Formula; Space group; Method; Result
orthorhombic Na2PdSe2; Cmc2_1; DFT (r2SCAN); "Fröhlich coupling constant α for electrons 1.55; polaron binding energy E_pol (electron) 34 meV; effective mass of the electron polaron 0.89 m_e; Fröhlich coupling constant α for holes 1.72; binding energy of the hole polaron 37 meV; hole polaron effective mass 1.7 m_e"
tetragonal Ba2Ca2BiAsO; I4mm; r2SCAN+rVV10 and r2SCAN; "Fröhlich coupling constant α for electrons 0.882; polaron binding energy E_pol (electron) 21 meV; effective mass of the electron polaron 0.23 m_e; Fröhlich coupling constant α for holes 1.10; binding energy of the hole polaron 27 meV; hole polaron effective mass 0.38 m_e"
monoclinic BaBe(PO4)F; Cc; DFT (r2SCAN); "Fröhlich coupling constant α for electrons 3.63; polaron binding energy E_pol (electron) 169 meV; effective mass of the electron polaron 1.1 m_e; average LO phonon energy 44 meV"
cubic CoSbS; P2_13; DFT (r2SCAN); "Fröhlich coupling constant α for electrons 0.429; polaron binding energy E_pol (electron) 14 meV; effective mass of the electron polaron 3.8 m_e; Fröhlich coupling constant α for holes 0.168; binding energy of the hole polaron 5.4 meV; hole polaron effective mass 0.56 m_e"
ThSe2; Pnma; r2SCAN+rVV10 and r2SCAN; "Fröhlich coupling constant α for electrons 1.40; polaron binding energy E_pol (electron) 32 meV; effective mass of the electron polaron 0.99 m_e; Fröhlich coupling constant α for holes 1.06; binding energy of the hole polaron 24 meV; hole polaron effective mass 0.49 m_e"
orthorhombic K3PO4; Pnma; DFT (r2SCAN); "Fröhlich coupling constant α for electrons 3.85; polaron binding energy E_pol (electron) 170 meV; effective mass of the electron polaron 1.4 m_e; average LO phonon energy 42 meV"
GaAl2(PO4)3; C2; DFT (r2SCAN); "Fröhlich coupling constant α for electrons 2.22; polaron binding energy E_pol (electron) 184 meV; effective mass of the electron polaron 0.94 m_e; Fröhlich coupling constant α for holes 8.92; average LO phonon energy 80 meV"
trigonal Li2SiF6; P321; DFT (r2SCAN); "Fröhlich coupling constant α for electrons 3.94; polaron binding energy E_pol (electron) 312 meV; effective mass of the electron polaron 1.7 m_e; Fröhlich coupling constant α for holes 17.8; average LO phonon energy 75 meV"
smithsonite (ZnCO3); -; DFT (r2SCAN); "Fröhlich coupling constant α for electrons 2.91; polaron binding energy E_pol (electron) 171 meV; effective mass of the electron polaron 1.3 m_e; Fröhlich coupling constant α for holes 5.16; binding energy of the hole polaron 315 meV; average LO phonon energy 57 meV"
chalcopyrite MgSiAs2; -; DFT (r2SCAN); "Fröhlich coupling constant α for electrons 0.236; polaron binding energy E_pol (electron) 10 meV; effective mass of the electron polaron 0.37 m_e; Fröhlich coupling constant α for holes 0.233; binding energy of the hole polaron 10 meV; hole polaron effective mass 0.32 m_e"
rhombohedral TlTbSe2; R-3m; r2SCAN+rVV10 and r2SCAN; "Fröhlich coupling constant α for electrons 2.53; polaron binding energy E_pol (electron) 51 meV; Fröhlich coupling constant α for holes 1.21; binding energy of the hole polaron 24 meV; hole polaron effective mass 0.33 m_e; average LO phonon energy 20 meV"
monoclinic Cu2CdSiTeS3; Cm; DFT (r2SCAN); "Fröhlich coupling constant α for electrons 0.362; polaron binding energy E_pol (electron) 10 meV; effective mass of the electron polaron 0.21 m_e; Fröhlich coupling constant α for holes 0.801; binding energy of the hole polaron 23 meV; hole polaron effective mass 0.98 m_e"
CdZn4Se5; I-4m2; DFT (r2SCAN); "Fröhlich coupling constant α for electrons 0.389; polaron binding energy E_pol (electron) 11 meV; effective mass of the electron polaron 0.13 m_e; Fröhlich coupling constant α for holes 0.840; binding energy of the hole polaron 24 meV; average LO phonon energy 29 meV"
cubic Si; I-43m; DFT (r2SCAN); "Fröhlich coupling constant α for electrons 0.010; polaron binding energy E_pol (electron) 0.49 meV; effective mass of the electron polaron 1.0 m_e; Fröhlich coupling constant α for holes 0.008; binding energy of the hole polaron 0.37 meV; hole polaron effective mass 0.43 m_e"
tetragonal GaHfSbO6; P4_2nm; DFT (r2SCAN); "Fröhlich coupling constant α for electrons 1.47; polaron binding energy E_pol (electron) 113 meV; effective mass of the electron polaron 0.48 m_e; Fröhlich coupling constant α for holes 3.20; binding energy of the hole polaron 252 meV; hole polaron effective mass 3.5 m_e"
melilite-type Y2Be2SiO7; -; DFT (r2SCAN); "Fröhlich coupling constant α for electrons 2.42; polaron binding energy E_pol (electron) 189 meV; effective mass of the electron polaron 1.2 m_e; average LO phonon energy 75 meV"